Calculated properties

1. PuRu2SiC in Cmcm: r²SCAN formation energy per atom -0.55 eV/atom
2. α-strontium carbodiimide, Cu_i defect, in the growth that favours it most: r2SCAN with HSE06 band edges defect formation enthalpy with the Fermi energy at midgap 2.40 eV
3. Hf2RuRh in Pmma: r²SCAN dip position in the reflection spectrum 450 nm, R_min at the reflectivity dip 38 %
4. SrCu2GeSe4 in Ama2, Ge_Cu defect: r2SCAN with HSE06 band edges (remark: further charges may be stable) (+1/0) donor level above the valence band 1.65 eV, (+1/0) donor level below the conduction band 0.05 eV
5. ScCu2Ge2 in I4/mmm: r²SCAN hyperbolic window width 0.00 eV, ⟨ε2^inter⟩ (800–2500 nm) 32
6. BaGe3 in P63/mmc: r²SCAN real part of the dielectric function at 633 nm 5.5, imaginary relative permittivity (2nk) at 633 nm 8.1
7. Rb2HgZn2GeTe6 in C2/c: r2SCAN+rVV10 bulk modulus K 24 GPa
8. ordered HgSe0.8S0.2 in R3m: r2SCAN+rVV10 Hg–S nearest-neighbor distance 2.55 Å, Hg–Se nearest-neighbor distance 2.65 Å
9. BaP10 in Cmc2_1: r2SCAN + spin-orbit coupling Seebeck coefficient S of the undoped material at 900 K -75 uV/K
10. LaRhIrO6 in P-31c, at 300 K: r²SCAN phonon thermal conductivity in the a direction inside one 100 nm grain 4.2 W/m-K, κL along b in a single 100 nm grain 4.2 W/m-K, lattice contribution to the thermal conductivity along c within one grain of size 100 nm 3.2 W/m-K
11. Ba5MgAu2 in I4/mcm: r²SCAN Ba–Au nearest-neighbor distance 3.41 Å, Ba–Mg nearest-neighbor distance 3.92 Å
12. ZrIn3 in I4/mmm: GGA-PBEsol formation energy per atom -0.31 eV/atom
13. YRuSi2 in Pnma, 99Ru Mössbauer spectroscopy: r²SCAN Ru Mössbauer shift δ (w.r.t. Ru metal) -0.31 mm/s, Ru quadrupole interaction eQV_zz 0.25 mm/s, Vzz(Ru) 3.26 ×10²¹ V/m², asymmetry parameter of the electric field gradient at Ru 0.86
14. TaNbRh2Sn2 in Pm: r²SCAN 46 component of the elastic stiffness tensor in Voigt notation 0.0 GPa
15. CaZn2IrO6 in C2/c: r²SCAN Weiss constant θ -380 K
16. C13H20Br2O5 in P1: r2SCAN+rVV10 H–O nearest-neighbor distance 0.97 Å, C–H nearest-neighbor distance 1.09 Å, C–O nearest-neighbor distance 1.22 Å, C–Br nearest-neighbor distance 1.96 Å
17. type-I clathrate elemental silicon: r²SCAN one-dimensional r.m.s. amplitude of vibration of silicon atoms at 298 K 0.078 Å
18. Rb2PaF7 in C2/c, holes: r2SCAN + spin-orbit coupling (remark: The holes are so heavy that they may hop rather than move in bands, which the calculation assumes) Seebeck coefficient at room temperature and a carrier concentration of 1e+18 cm⁻³ 736 uV/K, Seebeck coefficient at room temperature and a carrier concentration of 1e+19 cm⁻³ 537 uV/K, Seebeck coefficient at room temperature and a carrier concentration of 1e+20 cm⁻³ 339 uV/K, Seebeck coefficient at room temperature and a carrier concentration of 1e+21 cm⁻³ 141 uV/K
19. Ba2PbB2S6 in C2/m: r2SCAN+rVV10 B–S nearest-neighbor distance 1.82 Å, Pb–S nearest-neighbor distance 2.90 Å, Ba–S nearest-neighbor distance 3.26 Å
20. Ca2Ti6O11N2 in Cm: r²SCAN bulk/shear modulus ratio 2.38, speed of longitudinal sound waves 7.54 km s⁻¹, transverse sound velocity 3.91 km s⁻¹, mean acoustic wave velocity 4.38 km s⁻¹, Debye temperature (ΘD) 567 K, minimum phonon thermal conductivity 1.6 W/m-K
21. ordered Ag2Te0.75Se0.25 in P1: r²SCAN valence-band separation Ev1 − Ev2 0.14 eV
22. Fe(BC4N4)2·2H2O in I-42d: r2SCAN+rVV10 mean net atomic charge of Fe from Bader analysis 1.62 e, mean net atomic charge of B from Bader analysis 2.13 e, mean net atomic charge of C from Bader analysis 0.60 e, mean net atomic charge of O from Bader analysis -1.28 e, mean net atomic charge of N from Bader analysis -1.34 e, mean net atomic charge of H from Bader analysis 0.65 e
23. LaY2Au2Zn in I4mm: r²SCAN mean density of states in a window of roughly ±0.4 eV centred on EF 0.693 states/eV per atom, highest Γ-point phonon frequency of the simulation cell 166.1 cm-1, ΔE_mix vs. P4/mmm Y3Au2Zn and P4/mmm La3Au2Zn 20.11 meV per atom
24. Pt6GaSi in I-42m: r²SCAN Fermi-level DOS including spin-orbit effects 0.58 per eV per atom